DFT results

* Ba1 Hf3 O9 Sr2 in P4/mmm: SevenNet-0 (machine-learned potential) volume of the conventional unit cell (15 atoms) 216.1 Å³
* Ca1 Si1 Zn1 in P-6m2: HISS conventional cell volume 65.30 Å³, number of formula units Z 1
* β-Al<sub>2</sub>TiO<sub>5</sub> in Cmcm: PBEsol unit cell volume (32 atoms) 325.2 Å³
* Mn1 Mo1 O4 in Cm: HSE06 cell volume V (Z = 4) 289.4 Å³, volume per atom 12.06 Å³
* Bi2ZnB2O7 in Pba2: rev-vdW-DF2 unit cell volume 588.5 Å³, number of formula units Z 4, volume per atom 12.26 Å³
* C3 Ge3 Mo2 Ti4 in C2/c: r²SCAN unit-cell volume 633.6 Å³, number of atoms in the cell 48
* Ru2 Si2 Zr1 in I4/mmm: r²SCAN conventional cell volume 155.1 Å³, number of atoms in the cell 10
* Cs4TiVF10 in C2/m: MACE-MPA-0 (machine-learned potential) cell volume V 701.1 Å³, number of atoms in the cell 32, volume per atom 21.91 Å³
* NiIn2 in Fm-3m: r2SCAN-L volume of the unit cell 239.2 Å³, number of atoms in the cell 12
* Cu1 F8 Ta1 in P2<sub>1</sub>/m: r2SCAN+rVV10 unit cell volume 285.0 Å³, number of atoms in the cell 20
* Co5 Si6 in Immm: r2SCAN+rVV10 cell volume V (Z = 2) 239.9 Å³
* Ge3 Mo2 Si5 Ti2 in Amm2: MACE-MPA-0 (machine-learned potential) conventional cell volume 341.8 Å³, number of formula units Z 2